[r²SCAN] In4Bi2SeS7 (Cm, No. 8): average volume per atom = 26.5 A^3/atom
[HSE12s] W2MoCo3 (Pmm2), neutral Mo-on-W antisite (next to 9 Co, 1 Mo and 2 W), 36-atom cell (remark: doubtful: the cells may be in different spin or electronic states, so their differences needn't come from the stated change): DOS near EF (about ±0.4 eV) = 0.583 states/eV per atom